Formula, Space group, Functional, Result
mercury(II) hydroxide fluoride, #19, r2SCAN+rVV10, cell volume (16 atoms) 198.2 Å³; volume per atom 12.39 Å³
CsIF₂, #166, PBE+D3(BJ), "unit cell volume (hexagonal axes, Z = 3) 333.5 Å³"
Rb₄NaGeO₃(NH)(NH₂), #2, B3LYP, cell volume 537.6 Å³; number of atoms in the cell 28
molybdenum trioxide, #40, r2SCAN, cell volume 253.6 Å³; number of formula units Z 4
potassium trithiostannate, #36, r2SCAN+rVV10, volume of the conventional unit cell (24 atoms) 690.5 Å³
NaNp₂Br₈ (sodium neptunium bromide), #2, r2SCAN+rVV10, cell volume 357.6 Å³; number of atoms in the cell 11
CeTaN3, Pnma, PBE, cell volume (Z = 4) 256.2 Å³; volume per atom 12.81 Å³
tetragonal zircon BiVO4, I41/amd, optB88-vdW, conventional cell volume (24 atoms) 349.7 Å³
Na₃SbO₃, #217, r2SCAN, unit cell volume 847.8 Å³; number of formula units Z 8
Ni-Cu-Al compound Ni₃CuAl₂, #156, HISS, unit cell volume (Z = 1) 71.25 Å³
Ga₂PAs, #216, GFN1-xTB (tight binding), cell volume V 1483 Å³; number of formula units Z 16
BiIn2Te4, I4/m, r2SCAN+rVV10, cell volume 500.6 Å³; number of formula units Z 2